Calculated properties

## FeIrZn in Cmcm
DFT-r2SCAN results
plasma frequency ωp: 2.80 eV
rms Fermi velocity ⟨v_F²⟩^(1/2): 3.00 ×10⁵ m/s
resistivity–mean free path product (ρλ): 20.6 ×10⁻¹⁶ Ω m²
lowest plasma frequency ωp: 2.32 eV
largest principal plasma frequency: 3.55 eV
ρ0λ along the best axis: 13.7 ×10⁻¹⁶ Ω m²